Task: estimate the SCAN result for KGaSnS4 [I-4].
Answer: unit cell volume (14 atoms) 394.1 Å³

Task: estimate the EAM (force field) result for Ni3CuAl4 [R-3m].
Answer: unit cell volume (hexagonal axes) 322.7 Å³ and number of atoms in the cell 24

Q: What does DFT-r2SCAN give for strontium magnesium molybdate [I4/m]?
A: The unit cell volume is 246.0 Å³ and the number of atoms in the cell is 20.

Q: What does DFT-r2SCAN give for A15 Nb3Pb?
A: The unit cell volume (Z = 2) is 153.2 Å³ and the volume per atom is 19.15 Å³.